First-principles data

| Formula | Space group | Theory | Result |
|---|---|---|---|
| CaTaPd6 | P4/mmm | r2SCAN | d_NN(Pd–Pd) 2.73 angstrom; first-neighbor distance r(Ta–Pd) 2.73 angstrom; first-neighbor distance r(Ca–Pd) 2.83 angstrom |
| GeOSe | P2_1/c | r2SCAN+rVV10 | per-atom electron population of the occupied Ge(4s) states 0.9; VBM-referenced center of mass of the occupied Ge 4s partial DOS -8.59 eV; per-atom electron population of the occupied Ge(4p) states 1.3; VBM-referenced center of mass of the occupied Ge 4p partial DOS -4.15 eV; per-atom electron population of the occupied O(2p) states 5.0; VBM-referenced center of mass of the occupied O 2p partial DOS -3.66 eV |